Calculated properties

r2SCAN + spin-orbit coupling gives Ba3TeS2 (space group P-3m1) an undoped thermopower S at 900 K with relaxation time inversely proportional to the DOS of -660 μV K⁻¹.
r2SCAN + spin-orbit coupling gives Sr3TeS2 (space group P-3m1) an undoped thermopower S at 900 K with relaxation time inversely proportional to the DOS of -392 μV K⁻¹.
HSE06 + spin-orbit coupling gives 2H-MoSe2 (space group P63/mmc) an undoped thermopower S at 900 K with relaxation time inversely proportional to the DOS of 594 μV K⁻¹.
HSE06 + spin-orbit coupling predicts that hexagonal RhB has an undoped thermopower S at room temperature with relaxation time inversely proportional to the DOS of -1 μV K⁻¹, an undoped thermopower S at 600 K with relaxation time inversely proportional to the DOS of -1 μV K⁻¹ and an undoped thermopower S at 900 K with relaxation time inversely proportional to the DOS of -1 μV K⁻¹.